Simulation summary

Formula & Method & Remark & Seebeck coefficient at room temperature [μV/K] \\
\hline
Ni65Zn35 metallic glass & DFT (r2SCAN) & a learned potential made the glass; some cells are partly ordered; not converged & -11.5 \\
amorphous Mo40Al23Y20Zr17 & DFT (r2SCAN) & a learned potential made the glass; not converged & 2.6 \\